Calculated properties

formula & symmetry & theory & result \\
\hline
NdOsO$_4$ & Pna2$_1$ & r²SCAN & mean Bader basin volume (Nd) 16.3 Å³; mean Bader basin volume (Os) 10.9 Å³; mean Bader basin volume (O) 12.6 Å³ \\
NiIrSb & P4/nmm & r²SCAN & mean Bader basin volume (Ni) 11.1 Å³; mean Bader basin volume (Ir) 19.3 Å³; mean Bader basin volume (Sb) 15.9 Å³ \\
C$_{12}$H$_9$F$_6$N$_4$P & P2$_1$ & r2SCAN+rVV10 & mean Bader basin volume (C) 10.1 Å³; mean Bader basin volume (H) 5.5 Å³; mean Bader basin volume (P) 2.1 Å³; mean Bader basin volume (N) 17.1 Å³; mean Bader basin volume (F) 14.2 Å³ \\
Cs$_2$UCd$_2$As$_4$ & C2/m & r2SCAN+rVV10 & mean Bader basin volume (Cs) 38.1 Å³; mean Bader basin volume (U) 20.8 Å³; mean Bader basin volume (Cd) 20.8 Å³; mean Bader basin volume (As) 33.0 Å³ \\